DFT results

- B1 magnesium sulfide: PBEsol cell volume 138.8 Å³, number of formula units Z 4
- Ni7 W1 in P-6m2: SOGGA11 cell volume 97.09 Å³, number of formula units Z 1
- Si3O4 in P21/c: rVV10 cell volume (14 atoms) 143.8 Å³
- Mn3Ir2Al3 in P-6m2: PBE cell volume 122.0 Å³, number of atoms in the cell 8, volume per atom 15.26 Å³
- C3 O1 S1 Ti6 in C2: HSE06 cell volume 258.7 Å³, number of formula units Z 2, volume per atom 11.76 Å³
- Br4 Li1 Na1 Sr1 in Cm: HSE06 cell volume (14 atoms) 455.6 Å³, volume per atom 32.54 Å³
- SrPd2AuSi2 in Cmmm: r²SCAN cell volume 219.7 Å³, number of formula units Z 2
- La2 Mg1 O6 Ti1 in R-3: TM cell volume (hexagonal axes) 363.8 Å³, number of formula units Z 3
- edgarbaileyite (Hg6Si2O7): PBEsol cell volume (Z = 2) 505.5 Å³
- barium telluride (BaTe) in R3m: SCAN+rVV10 cell volume (hexagonal axes) 522.3 Å³, number of formula units Z 6
- Ca6 O8 Zr1 in Fm-3m: r2SCAN0 cell volume 860.4 Å³, number of formula units Z 4
- Ga2 Ni1 Sc1 in Cmcm: HSE06 cell volume (Z = 4) 246.6 Å³
- Ba4 O6 Zr1 in R-3c: r2SCAN0 cell volume (hexagonal axes, Z = 6) 1199 Å³
- Pb1 Se2 Ta1 in P-6m2: rev-vdW-DF2 cell volume (4 atoms) 97.56 Å³
- Co1 Zr2 in I4/mcm: optB86b-vdW cell volume (Z = 4) 215.4 Å³
- LiI in P63mc: MS2 cell volume 130.2 Å³, number of atoms in the cell 4, volume per atom 32.55 Å³
- O4 P1 W1 in Amm2: r²SCAN cell volume (Z = 4) 263.8 Å³, volume per atom 10.99 Å³
- C5 Si4 Ta1 in R3m: PET-OMat-S (machine-learned potential) cell volume (hexagonal axes) 337.2 Å³, number of atoms in the cell 30, volume per atom 11.24 Å³
- Sb1 Sc1 Zn1 Zr5 in C2: r2SCAN+rVV10 cell volume 710.4 Å³, number of atoms in the cell 32, volume per atom 22.20 Å³
- Hf2 Nb1 Si4 Ti1 in Pmmm: PBEsol cell volume 127.1 Å³, number of formula units Z 1
- Hf1 In1 O6 Ta1 in P312: HSE06 cell volume 107.7 Å³, number of atoms in the cell 9
- HfZrS4 in Pc: PBE cell volume 240.7 Å³, number of formula units Z 2
- Ba1 Sr1 Te2 in P4/mmm: PBEsol cell volume 156.8 Å³, number of formula units Z 1
- Ba1 P1 Pt3 in P4mm: r²SCAN cell volume (5 atoms) 97.69 Å³